Calculated properties

Formula; Symmetry; System; Theory; Remark; Heat-carrier mean free path (median) [nm]; Median speed of heat-carrying phonons [km/s]; Thermal-conductivity-weighted median phonon lifetime [ps]
Ba2AgF8; Immm; at 300 K; DFT-r2SCAN; -; 5.3; 1.8; 2.8
Ca₄Si₂O₇F₂; P2₁/c, No. 14; calculated at 300 K; DFT-r2SCAN; -; 9.4; 3.7; 2.1
FeCl₃; P312, No. 149; calculated at 600 K; r2SCAN+U+rVV10; -; 11; 2.3; 3.9
YInB₂O₆; R3̄, No. 148; calculated at 300 K; DFT-r2SCAN; -; 45; 3.4; 10
Al(TeO3)F; P21/c; at 300 K; DFT-r2SCAN; -; 55; 2.9; 17
spinel In₂MnO₄; -; calculated at 600 K; r2SCAN+U; -; 92; 2.9; 23
ZnBa₂As₂; Cmc2₁, No. 36; calculated at 600 K; r2SCAN+rVV10; -; 7.6; 1.5; 4.9
Pt5Se4; P21/c; at 600 K; DFT-r2SCAN; -; 30; 1.8; 16
ScBiO₄; P2/c, No. 13; calculated at 600 K; DFT-r2SCAN; -; 32; 2.8; 9.7
PdMnO₄; C2/m, No. 12; calculated at 600 K; r2SCAN+U+rVV10; -; 46; 4.4; 9.1
monoclinic Lu₂O₃; C2/m, No. 12; calculated at 600 K; DFT-r2SCAN; -; 13; 2.7; 4.7
GeSi2As3; C2/m; at 300 K; r2SCAN+rVV10; -; 120; 2.3; 42
Y₃O₂F₅; Pnma, No. 62; calculated at 300 K; DFT-r2SCAN; -; 14; 2.8; 4.9
stillwellite-type PrGeBO₅; P3₁, No. 144; calculated at 600 K; DFT-r2SCAN; -; 12; 3.2; 3.9
Ba2FeS3; Pnma; at 600 K; r2SCAN+rVV10; -; 16; 2.2; 6.4
AlRuCoTi; F4̄3m, No. 216; calculated at 600 K; DFT-r2SCAN; -; 22; 3.5; 7.2
UBa₂Cs₂S₆; C2/m, No. 12; calculated at 300 K; r2SCAN+rVV10; -; 13; 1.5; 8.3
TiCa₂O₄; Pnma, No. 62; calculated at 600 K; DFT-r2SCAN; -; 15; 3.5; 3.9
SnNiO₃; R3̄, No. 148; calculated at 300 K; r2SCAN+U; -; 110; 3.4; 24
ThRhSb; F-43m; at 300 K; r2SCAN+rVV10; -; 18; 2.0; 8.5
Ba3MgRu2O9; P-3m1; at 300 K; DFT-r2SCAN; -; 56; 3.2; 15
TiSr₂BaO₅; Immm, No. 71; calculated at 300 K; DFT-r2SCAN; -; 7.2; 2.7; 2.9
Sc₂Tl₂TeS₆; C2/m, No. 12; calculated at 300 K; r2SCAN+rVV10; -; 5.2; 1.7; 2.7
Sn₃Ti₂O₁₀; Cmm2, No. 35; calculated at 600 K; DFT-r2SCAN; -; 5.2; 3.3; 1.2
Ba₂C₄O₄N₄; P1̄, No. 2; calculated at 300 K; DFT-r2SCAN; -; 15; 2.3; 4.9
SnTe; R3m; at 300 K; r2SCAN+rVV10; These force constants put the top of the spectrum at 143 cm⁻¹, where frozen waves give 133, so the fit is doubtful; 6.5; 1.7; 3.6
VAl₄O₇; Cmcm, No. 63; calculated at 600 K; r2SCAN+U; -; 24; 3.8; 6.4
Mg3In2Se6; R3; at 600 K; r2SCAN+rVV10; -; 38; 1.7; 22
Cs₂SnI₆O₁₈; R3̄, No. 148; calculated at 600 K; DFT-r2SCAN; -; 7.0; 1.8; 3.9
Ba3Cr2WO9; P63/mmc; at 600 K; r2SCAN+U; -; 28; 3.1; 7.3
T′-CuPr₂O₄; -; calculated at 300 K; DFT-r2SCAN; -; 14; 3.1; 5.8
Ag₃F₈; P2₁/c, No. 14; calculated at 300 K; DFT-r2SCAN; -; 5.9; 1.6; 3.6